Within PET-OMAD-S (machine-learned potential), InGa₂Al₂Sb₅ in Imm2 is found to have a minimum optical phonon frequency ω_min at the Γ point (imaginary modes negative) of 38.44 cm^-1, an average linear thermal expansion coefficient at 300 K of 4.411 ppm/°C, a Grüneisen parameter at 300 K of 0.481, an isobaric heat capacity Cp at T = 300 K of 235.5 J/(mol K) and a 298.15 K entropy of 384.3 J/(mol K).
Hf₄RhIn in P4/mmm was studied in PBEsol+DMFT, where its Sommerfeld coefficient γ equals 10.626 mJ/(mol K²).
InAl₂SbAs₂ in P3m1 was studied in r²SCAN, where its 298.15 K entropy equals 195.30 J/(mol K).
Within r2SCAN+rVV10, Am₂Se₂S in Cmcm is found to have an E above hull of 64 meV atom⁻¹, a cohesive energy of 4.63 eV atom⁻¹, a density of states at the Fermi level of 0.86 per eV per atom, a band-structure Sommerfeld coefficient γ_band of 10.20 mJ/(mol K²), a density of 8.76 g cm⁻³ and a formation energy with SOC of -1.922 eV atom⁻¹.
Within r2SCAN+rVV10, MgTe in Pmmn is found to have a constant-volume heat capacity at 50 K of 19.4 J/(mol K), a constant-volume heat capacity at 100 K of 32.6 J/(mol K), a constant-volume heat capacity at 200 K of 43.6 J/(mol K), a constant-volume heat capacity at 298 K of 46.8 J/(mol K), a constant-volume heat capacity at 600 K of 49.2 J/(mol K) and a constant-volume heat capacity at 1000 K of 49.6 J/(mol K).
Within r²SCAN, YNiAl₂ in Pnma is found to have an E above hull of 29 meV atom⁻¹, a cohesive energy of 4.64 eV atom⁻¹, a density of states at the Fermi level of 0.37 per eV per atom, a band-structure Sommerfeld coefficient γ_band of 3.52 mJ/(mol K²) and a density of 4.74 g cm⁻³.
Within r²SCAN, ZnPt(CN)4 in P42/mcm is found to have a constant-volume heat capacity at 50 K of 45 J/(mol K), a constant-volume heat capacity at 100 K of 90 J/(mol K), a constant-volume heat capacity at 200 K of 147 J/(mol K), a constant-volume heat capacity at 298 K of 176 J/(mol K), a constant-volume heat capacity at 600 K of 209 J/(mol K) and a constant-volume heat capacity at 1000 K of 226 J/(mol K).
Within PBEsol, HfSnO4 in Pmmm is found to have a minimum optical phonon frequency ω_min at the Γ point (imaginary modes negative) of 60.81 cm^-1, an average linear thermal expansion coefficient at 300 K of 2.672 ppm/°C, a Grüneisen parameter at 300 K of 0.641, an isobaric heat capacity Cp at T = 300 K of 114.54 J/(mol K) and a 298.15 K entropy of 117.60 J/(mol K).
Within r²SCAN, MgSbAsO₆ in P3̄1c is found to have a constant-volume heat capacity at 50 K of 13.5 J/(mol K), a constant-volume heat capacity at 100 K of 47.7 J/(mol K), a constant-volume heat capacity at 200 K of 114.3 J/(mol K), a constant-volume heat capacity at 298 K of 155.7 J/(mol K), a constant-volume heat capacity at 600 K of 202.5 J/(mol K) and a constant-volume heat capacity at 1000 K of 216.0 J/(mol K).
Within r²SCAN, LaMgPt₂ in R3̄m is found to have an E above hull of 39 meV atom⁻¹, a cohesive energy of 5.30 eV atom⁻¹, a density of states at the Fermi level of 0.31 per eV per atom, a band-structure Sommerfeld coefficient γ_band of 2.88 mJ/(mol K²), a density of 10.65 g cm⁻³ and a formation energy with SOC of -1.005 eV atom⁻¹.
LaAuSnS in R3̄m was studied in r2SCAN+rVV10, where its E above hull equals 124 meV atom⁻¹, its cohesive energy equals 4.89 eV atom⁻¹, its density of states at the Fermi level equals 0.25 per eV per atom, its band-structure Sommerfeld coefficient γ_band equals 2.32 mJ/(mol K²), its density equals 7.57 g cm⁻³ and its formation energy with SOC equals -1.247 eV atom⁻¹.
CaHf₃Zr₂N₆ in C2/m was studied in r²SCAN, where its E above hull equals 32 meV atom⁻¹, its cohesive energy equals 6.99 eV atom⁻¹, its density of states at the Fermi level equals 0.19 per eV per atom, its band-structure Sommerfeld coefficient γ_band equals 5.3 mJ/(mol K²), its density equals 9.61 g cm⁻³ and its formation energy with SOC equals -1.884 eV atom⁻¹.
Within r²SCAN, Ta₂Nb₃Ru in Cmmm is found to have an E above hull of 43 meV atom⁻¹, a cohesive energy of 7.09 eV atom⁻¹, a density of states at the Fermi level of 0.64 per eV per atom, a band-structure Sommerfeld coefficient γ_band of 9.00 mJ/(mol K²), a density of 11.96 g cm⁻³ and a formation energy with SOC of -0.174 eV atom⁻¹.
Within r2SCAN+rVV10, Y3Te4 in Pbam is found to have an E above hull of 25 meV atom⁻¹, a cohesive energy of 4.95 eV atom⁻¹, a density of states at the Fermi level of 0.26 per eV per atom, a band-structure Sommerfeld coefficient γ_band of 4.34 mJ/(mol K²), a density of 5.51 g cm⁻³ and a formation energy with SOC of -1.647 eV atom⁻¹.
Tl9ThTe6 in I4/m was studied in r2SCAN+rVV10, where its E above hull equals 20 meV atom⁻¹, its cohesive energy equals 3.18 eV atom⁻¹, its density of states at the Fermi level equals 0.41 per eV per atom, its band-structure Sommerfeld coefficient γ_band equals 15.7 mJ/(mol K²), its density equals 8.96 g cm⁻³ and its formation energy with SOC equals -0.470 eV atom⁻¹.
Within r²SCAN, Ti₃NbGa₂N₂ in P3m1 is found to have an E above hull of 63 meV atom⁻¹, a cohesive energy of 5.67 eV atom⁻¹, a density of states at the Fermi level of 0.48 per eV per atom, a band-structure Sommerfeld coefficient γ_band of 9.12 mJ/(mol K²) and a density of 6.37 g cm⁻³.